First-principles data

Formula, Symmetry, System, Theory, Result
monoclinic HfO2, P21/c, C on O's site next to Si on Hf's site, r²SCAN, association energy (energy cost of separating the pair) for (C_O–Si_Hf)[+4] formed from C_O[+4] + Si_Hf[0] 2.87 eV; association energy (energy cost of separating the pair) for (C_O–Si_Hf)[+3] formed from C_O[+3] + Si_Hf[0] 2.89 eV; association energy (energy cost of separating the pair) for (C_O–Si_Hf)[+2] formed from C_O[+2] + Si_Hf[0] 3.09 eV; association energy (energy cost of separating the pair) for (C_O–Si_Hf)[-2] formed from C_O[-2] + Si_Hf[0] 1.30 eV
La2NiPd3Ge4, P-4m2, -, r²SCAN, hyperbolic spectral bandwidth Δ(ħω) 0.00 eV; absorptive part ε_2 of the interband dielectric function averaged from 800 to 2500 nm 32
NbNiAs, Pnma, conduction-band electrons, HSE06 + spin-orbit coupling, maximum power factor divided by relaxation time at 300 K 19 ×10¹⁰ W/(m K² s); maximum power factor divided by relaxation time at 600 K 36 ×10¹⁰ W/(m K² s); maximum power factor divided by relaxation time at 900 K 29 ×10¹⁰ W/(m K² s)
Ba2Ni9B6, R-3c, -, r²SCAN, total magnetic moment per atom 0.00 μB/atom